DFT-r2SCAN predicts that cubic Ni3Sb (No. 221) has an energy above hull (E_hull) of 40 meV per atom, a cohesive energy of 4.21 eV atom⁻¹, a D(EF) of 0.83 per eV per atom, a γ_band of 7.84 mJ/(mol K²), a density ρ of 9.82 g/cc and a ΔHf (incl. SOC) of -0.085 eV atom⁻¹. In the lab, Ni3Sb (δ, Pmmn) shows a formation enthalpy of -75.3 kJ/mol.
DFT-r2SCAN predicts that tetragonal ordered NbW0.8Mo0.2 (No. 123) has an energy above hull (E_hull) of 23 meV per atom, a cohesive energy of 7.02 eV atom⁻¹, a D(EF) of 0.58 per eV per atom, a γ_band of 2.72 mJ/(mol K²), a density ρ of 12.83 g/cc and a ΔHf (incl. SOC) of -0.040 eV atom⁻¹.
r2SCAN+rVV10 gives triclinic KAg2HfCl8 (No. 2) an energy above hull (E_hull) of 74 meV per atom, a cohesive energy of 3.55 eV atom⁻¹, a D(EF) of 0.14 per eV per atom, a γ_band of 3.8 mJ/(mol K²), a density ρ of 3.87 g/cc and a ΔHf (incl. SOC) of -1.514 eV atom⁻¹.
DFT-r2SCAN gives tetragonal Ba2Cu3CmO6 (No. 123) an energy above hull (E_hull) of 0.0 meV per atom, a cohesive energy of 5.11 eV atom⁻¹, a D(EF) of 0.14 per eV per atom, a γ_band of 0.41 ×10⁻⁴ k_B/K per atom, a density ρ of 7.46 g/cc and a total magnetization of 0.00 μB per formula unit.
DFT-r2SCAN predicts that tetragonal Mg2PdIn2 (No. 141) has an energy above hull (E_hull) of 59 meV per atom, a cohesive energy of 2.80 eV atom⁻¹, a D(EF) of 0.38 per eV per atom, a γ_band of 4.50 mJ/(mol K²) and a density ρ of 5.88 g/cc.
DFT-r2SCAN gives ScMg2Pd2 (C2/m) an energy above hull (E_hull) of 62 meV per atom, a cohesive energy of 3.75 eV atom⁻¹, a D(EF) of 0.35 per eV per atom, a γ_band of 4.20 mJ/(mol K²) and a density ρ of 5.80 g/cc.
DFT-r2SCAN predicts that Hf2PtP2 (P63/mmc) has an energy above hull (E_hull) of 128 meV per atom, a cohesive energy of 6.22 eV atom⁻¹, a D(EF) of 0.20 per eV per atom, a γ_band of 2.35 mJ/(mol K²), a density ρ of 11.84 g/cc and a ΔHf (incl. SOC) of -1.178 eV atom⁻¹.
DFT-r2SCAN gives orthorhombic Y6Ni2Rh (No. 71) an energy above hull (E_hull) of 38 meV per atom, a cohesive energy of 4.75 eV atom⁻¹, a D(EF) of 0.79 per eV per atom, a γ_band of 16.74 mJ/(mol K²) and a density ρ of 5.84 g/cc.